Computed values

- LiV3O6 (space group P1, #1): r2SCAN+U+rVV10 net moment 0.00 μB per formula unit
- BaPtAs2 (space group Cmcm): r²SCAN net moment per formula unit 0.00 μB
- Fe4Ga3 (space group I4/mmm, #139): BLYP (remark: another spin order may be lower) net magnetic moment 8.63 μB/formula unit
- WAl3B8 (space group Cmmm, #65): r²SCAN magnetic moment per formula unit 0.00 μB
- zincospiroffite (Zn2Te3O8): r²SCAN total magnetic moment per formula unit 0.00 μB
- Ru2FeBi (space group Fm-3m, #225): r²SCAN net moment 4.75 μB/formula unit
- Sr2As2O7 (space group C2/m): r²SCAN total spin moment 0.00 μB per formula unit
- RuFeIr4 (space group Pmmm, #47): PBEsol+SOC magnetic moment per formula unit 1.91 μB
- Fe2Ga2S5 (space group P-3m1, #164): LDA (remark: not the ground state) net magnetic moment 7.3 μB/formula unit
- TaRuS4 (space group Pmn2_1, #31): r2SCAN+rVV10 magnetic moment 0.00 μB per formula unit
- ferrous aluminate spinel: vdW-DF2 (remark: in its own antiferromagnetic order) net magnetic moment 0.00 μB/formula unit
- NiFe (space group P-6m2, #187): r2SCAN+rVV10 net magnetic moment per formula unit 3.37 μB